Calculated properties

Q: What does r²SCAN+rVV10 give for C₄H₁₆Cl₂CuN₄O₈ [P1̄, #2]?
A: The elastic stiffness C24 is -1.0 GPa, the elastic stiffness C25 is -3.1 GPa, the elastic stiffness C26 is 1.6 GPa, the elastic stiffness C34 is -0.9 GPa, the elastic stiffness C35 is -3.5 GPa and the elastic stiffness C36 is 0.3 GPa.

Task: estimate the r²SCAN result for TlV5S8 [Cm].
Answer: elastic stiffness C44 44.5 GPa, elastic stiffness C55 35.0 GPa, elastic stiffness C66 43.4 GPa, elastic stiffness C15 1.2 GPa, elastic stiffness C25 7.0 GPa and elastic stiffness C35 13.0 GPa

Task: estimate the r²SCAN result for TiCo₂Sn₂ [Pmmn, #59].
Answer: elastic stiffness C44 58.8 GPa, elastic stiffness C55 54.2 GPa and elastic stiffness C66 76.0 GPa

Task: estimate the r²SCAN result for CaGe₂S₄ [Pnma, #62].
Answer: elastic stiffness C44 23.5 GPa, elastic stiffness C55 23.3 GPa and elastic stiffness C66 16.0 GPa

Q: What does r²SCAN give for Rh₂IrGe₄ [C2/m, #12]?
A: The elastic stiffness C44 is 65.1 GPa, the elastic stiffness C55 is 71.7 GPa, the elastic stiffness C66 is 70.5 GPa, the elastic stiffness C15 is -20.7 GPa, the elastic stiffness C25 is -12.1 GPa and the elastic stiffness C35 is 33.6 GPa.

Task: estimate the r²SCAN+rVV10 result for Sn₅O₆ [P2₁/c, #14].
Answer: elastic stiffness C44 55.7 GPa, elastic stiffness C55 22.1 GPa, elastic stiffness C66 32.2 GPa, elastic stiffness C15 -4.9 GPa, elastic stiffness C25 -13.9 GPa and elastic stiffness C35 7.0 GPa

Q: What does r²SCAN give for Ca2ZnP2 [P21/c]?
A: The elastic stiffness C44 is 36.5 GPa, the elastic stiffness C55 is 24.0 GPa, the elastic stiffness C66 is 42.7 GPa, the elastic stiffness C15 is 5.2 GPa, the elastic stiffness C25 is 3.1 GPa and the elastic stiffness C35 is -2.0 GPa.

Task: estimate the r²SCAN+rVV10 result for C16H18Cu3N2O18P4 [P-1].
Answer: elastic stiffness C44 26.2 GPa, elastic stiffness C55 24.6 GPa, elastic stiffness C66 25.8 GPa, elastic stiffness C14 -1.1 GPa, elastic stiffness C15 -6.9 GPa and elastic stiffness C16 6.5 GPa

Task: estimate the r²SCAN result for ZrTi₆Bi₆ [P6/mmm, #191].
Answer: elastic stiffness C11 179 GPa, elastic stiffness C12 58.7 GPa, elastic stiffness C13 45.5 GPa, elastic stiffness C33 180 GPa and elastic stiffness C44 44.4 GPa

Q: What does r²SCAN give for Sc₂Pd₂Al₃ [C2/m, #12]?
A: The elastic stiffness C44 is 85.2 GPa, the elastic stiffness C55 is 53.7 GPa, the elastic stiffness C66 is 46.2 GPa, the elastic stiffness C15 is -0.4 GPa, the elastic stiffness C25 is -5.3 GPa and the elastic stiffness C35 is 28.3 GPa.

Q: What does r²SCAN+rVV10 give for InSb₃Se₆ [P2₁/m, #11]?
A: The elastic stiffness C11 is 50.0 GPa, the elastic stiffness C12 is 11.2 GPa, the elastic stiffness C13 is 12.5 GPa, the elastic stiffness C22 is 80.4 GPa, the elastic stiffness C23 is 24.3 GPa and the elastic stiffness C33 is 33.3 GPa.

Task: estimate the r²SCAN result for Ca₄MnN₄ [P1̄, #2].
Answer: elastic stiffness C44 45.9 GPa, elastic stiffness C55 41.3 GPa, elastic stiffness C66 52.3 GPa, elastic stiffness C14 -5.2 GPa, elastic stiffness C15 5.4 GPa and elastic stiffness C16 -14.7 GPa